First-principles data

r2SCAN, harmonic run on Ni3Be2Zn in P4/mmm finished: ratio of the lowest phonon gap's upper edge to its lower (1 if there is no gap) by r2SCAN = 1.77, zero-point energy by r2SCAN = 55.0 meV per atom, vibrational entropy at 298 K by r2SCAN = 130.2 J/(mol K)
r2SCAN, harmonic run on CrMnB3 in Cmcm finished: ratio of the lowest phonon gap's upper edge to its lower (1 if there is no gap) by r2SCAN = 1.27, zero-point energy by r2SCAN = 86.5 meV per atom, vibrational entropy at 298 K by r2SCAN = 67.5 J/(mol K), harmonic heat capacity per volume at 298 K by r2SCAN = 3.417 MJ/(m³·K)
r2SCAN, harmonic run on NbGaSi in Cmcm finished: ratio of the lowest phonon gap's upper edge to its lower (1 if there is no gap) by r2SCAN = 1, zero-point energy by r2SCAN = 42.9 meV per atom, vibrational entropy at 298 K by r2SCAN = 77.4 J/(mol K)
r2SCAN, harmonic run on MnRu2Ga3 in P-3m1 finished: ratio of the lowest phonon gap's upper edge to its lower (1 if there is no gap) by r2SCAN = 1, zero-point energy by r2SCAN = 32.0 meV per atom, vibrational entropy at 298 K by r2SCAN = 192.0 J/(mol K)
r2SCAN, harmonic run on PdAs2 in Pnnm finished: ratio of the lowest phonon gap's upper edge to its lower (1 if there is no gap) by r2SCAN = 1, zero-point energy by r2SCAN = 33.2 meV per atom, vibrational entropy at 298 K by r2SCAN = 93.6 J/(mol K)
r2SCAN, harmonic run on CuAg in P4/nmm finished: ratio of the lowest phonon gap's upper edge to its lower (1 if there is no gap) by r2SCAN = 1, zero-point energy by r2SCAN = 25.2 meV per atom, vibrational entropy at 298 K by r2SCAN = 77.0 J/(mol K)
r2SCAN, harmonic run on Ti3GaC4 in Pm-3m finished: ratio of the lowest phonon gap's upper edge to its lower (1 if there is no gap) by r2SCAN = 1, zero-point energy by r2SCAN = 72.6 meV per atom, vibrational entropy at 298 K by r2SCAN = 128.8 J/(mol K), harmonic heat capacity per volume at 298 K by r2SCAN = 2.97 MJ/(m³·K)
harmonic phonons (r2SCAN+rVV10, with PBEsol+U's Born charges) run on MnAs2S4 in C2/m finished: ratio of the lowest phonon gap's upper edge to its lower (1 if there is no gap) by r2SCAN = 1, zero-point energy by r2SCAN = 35.2 meV per atom, vibrational entropy at 298 K by r2SCAN = 224.7 J/(mol K), harmonic heat capacity at 298 K by r2SCAN = 161.0 J/(mol K)
r2SCAN, harmonic run on Nb3Al2C in P4132 finished: ratio of the lowest phonon gap's upper edge to its lower (1 if there is no gap) by r2SCAN = 1.03, zero-point energy by r2SCAN = 53.8 meV per atom, vibrational entropy at 298 K by r2SCAN = 132.0 J/(mol K)
r2SCAN, harmonic run on Cs2Mo3Te4 in Pm-3m finished: ratio of the lowest phonon gap's upper edge to its lower (1 if there is no gap) by r2SCAN = 1.3, zero-point energy by r2SCAN = 24.3 meV per atom, vibrational entropy at 298 K by r2SCAN = 392.4 J/(mol K)
r2SCAN, harmonic run on perovskite HoScO3 finished: ratio of the lowest phonon gap's upper edge to its lower (1 if there is no gap) by r2SCAN = 1.02, zero-point energy by r2SCAN = 62.3 meV per atom, vibrational entropy at 298 K by r2SCAN = 102.0 J/(mol K)
r2SCAN+rVV10, harmonic run on YB12 in Fm-3m finished: ratio of the lowest phonon gap's upper edge to its lower (1 if there is no gap) by r2SCAN = 1.03, zero-point energy by r2SCAN = 117.3 meV per atom, vibrational entropy at 298 K by r2SCAN = 108 J/(mol K)
r2SCAN, harmonic run on La2Rh6P in Fm-3m finished: ratio of the lowest phonon gap's upper edge to its lower (1 if there is no gap) by r2SCAN = 1.87, zero-point energy by r2SCAN = 28.3 meV per atom, vibrational entropy at 298 K by r2SCAN = 333.0 J/(mol K)
r2SCAN, harmonic run on IrAl2Si2 in C2/m finished: ratio of the lowest phonon gap's upper edge to its lower (1 if there is no gap) by r2SCAN = 1, zero-point energy by r2SCAN = 45.5 meV per atom, vibrational entropy at 298 K by r2SCAN = 127.0 J/(mol K)
r2SCAN, harmonic run on LiMgCuAl in F-43m finished: ratio of the lowest phonon gap's upper edge to its lower (1 if there is no gap) by r2SCAN = 1.13, zero-point energy by r2SCAN = 45.6 meV per atom, vibrational entropy at 298 K by r2SCAN = 101.2 J/(mol K)
r2SCAN, harmonic run on La2Au3In5 in Cmc21 finished: ratio of the lowest phonon gap's upper edge to its lower (1 if there is no gap) by r2SCAN = 1, zero-point energy by r2SCAN = 17.5 meV per atom, vibrational entropy at 298 K by r2SCAN = 474 J/(mol K)
r2SCAN, harmonic run on Mg3TeO6 in R3 finished: ratio of the lowest phonon gap's upper edge to its lower (1 if there is no gap) by r2SCAN = 1.05, zero-point energy by r2SCAN = 76.5 meV per atom, vibrational entropy at 298 K by r2SCAN = 147 J/(mol K)
r2SCAN+rVV10, harmonic run on GaAl2Te3 in C2/m finished: ratio of the lowest phonon gap's upper edge to its lower (1 if there is no gap) by r2SCAN = 1.25, zero-point energy by r2SCAN = 31.3 meV per atom, vibrational entropy at 298 K by r2SCAN = 222.6 J/(mol K)
r2SCAN, harmonic run on AgCuHgSiS4 in Pc finished: ratio of the lowest phonon gap's upper edge to its lower (1 if there is no gap) by r2SCAN = 1.15, zero-point energy by r2SCAN = 38.7 meV per atom, vibrational entropy at 298 K by r2SCAN = 273.6 J/(mol K)
r2SCAN, harmonic run on NaB6 in Pm-3m finished: ratio of the lowest phonon gap's upper edge to its lower (1 if there is no gap) by r2SCAN = 1.05, zero-point energy by r2SCAN = 104.2 meV per atom, vibrational entropy at 298 K by r2SCAN = 86.8 J/(mol K)
r2SCAN+rVV10, harmonic run on ZrTaS4 in Pmc21 finished: ratio of the lowest phonon gap's upper edge to its lower (1 if there is no gap) by r2SCAN = 1.1, zero-point energy by r2SCAN = 41.8 meV per atom, vibrational entropy at 298 K by r2SCAN = 168.0 J/(mol K)
harmonic phonons (r2SCAN, with PBEsol+U's Born charges) run on Ba16Zr7VO32 in P4/mmm finished: ratio of the lowest phonon gap's upper edge to its lower (1 if there is no gap) by r2SCAN = 1.03, zero-point energy by r2SCAN = 47.5 meV per atom, vibrational entropy at 298 K by r2SCAN = 1546 J/(mol K), harmonic heat capacity at 298 K by r2SCAN = 1198 J/(mol K)
r2SCAN, harmonic run on BaRh2In5 in Immm finished: ratio of the lowest phonon gap's upper edge to its lower (1 if there is no gap) by r2SCAN = 1.23, zero-point energy by r2SCAN = 20.5 meV per atom, vibrational entropy at 298 K by r2SCAN = 350.4 J/(mol K)
r2SCAN, harmonic run on BaGe2 in P4332 finished: ratio of the lowest phonon gap's upper edge to its lower (1 if there is no gap) by r2SCAN = 1, zero-point energy by r2SCAN = 22.0 meV per atom, vibrational entropy at 298 K by r2SCAN = 126.6 J/(mol K)
r2SCAN, harmonic run on rock-salt ZrN in Fm-3m finished: ratio of the lowest phonon gap's upper edge to its lower (1 if there is no gap) by r2SCAN = 1.9, zero-point energy by r2SCAN = 60.9 meV per atom, vibrational entropy at 298 K by r2SCAN = 39.2 J/(mol K); vs experimental value: standard entropy = 9.3 cal/(mol K) (298 K)
r2SCAN+rVV10, harmonic run on fluorite-type CuAl2 finished: ratio of the lowest phonon gap's upper edge to its lower (1 if there is no gap) by r2SCAN = 1, zero-point energy by r2SCAN = 43.6 meV per atom, vibrational entropy at 298 K by r2SCAN = 74.1 J/(mol K)
r2SCAN+rVV10, harmonic run on Ba3Te2O9 in P63/mmc, element: O finished: ratio of the lowest phonon gap's upper edge to its lower (1 if there is no gap) by r2SCAN = 1.04, zero-point energy by r2SCAN = 60.7 meV per atom, vibrational entropy at 298 K by r2SCAN = 332 J/(mol K), mean frequency of O's vibrations by r2SCAN = 419 cm⁻¹, mean force constant of O by r2SCAN = 204 N/m, root-mean-square displacement of O along one axis at 0 K by r2SCAN = 0.0592 Å
r2SCAN, harmonic run on LaCo2Al9 in P6/mmm finished: ratio of the lowest phonon gap's upper edge to its lower (1 if there is no gap) by r2SCAN = 1.37, zero-point energy by r2SCAN = 45.8 meV per atom, vibrational entropy at 298 K by r2SCAN = 306 J/(mol K)
harmonic phonons (r2SCAN, with PBEsol+U's Born charges) run on Ni5O4S in P63/mmc finished: ratio of the lowest phonon gap's upper edge to its lower (1 if there is no gap) by r2SCAN = 1, zero-point energy by r2SCAN = 52.2 meV per atom, vibrational entropy at 298 K by r2SCAN = 214 J/(mol K), harmonic heat capacity at 298 K by r2SCAN = 212 J/(mol K)
r2SCAN, harmonic run on BN in F-43m finished: ratio of the lowest phonon gap's upper edge to its lower (1 if there is no gap) by r2SCAN = 1, zero-point energy by r2SCAN = 159.4 meV per atom, vibrational entropy at 298 K by r2SCAN = 6.4 J/(mol K); vs experimental value: BN (hexagonal, P63/mmc): standard entropy = 14.8 J/(mol K) (298 K)
r2SCAN, harmonic run on Nb2N in Pnnm finished: ratio of the lowest phonon gap's upper edge to its lower (1 if there is no gap) by r2SCAN = 1.6, zero-point energy by r2SCAN = 57.4 meV per atom, vibrational entropy at 298 K by r2SCAN = 64.2 J/(mol K); vs experimental value: Nb2N (phase not stated): standard entropy = 67 J/(mol K) (298 K)
r2SCAN, harmonic run on pyrochlore Ca2Ta2O7 finished: ratio of the lowest phonon gap's upper edge to its lower (1 if there is no gap) by r2SCAN = 1.09, zero-point energy by r2SCAN = 63.3 meV per atom, vibrational entropy at 298 K by r2SCAN = 232 J/(mol K)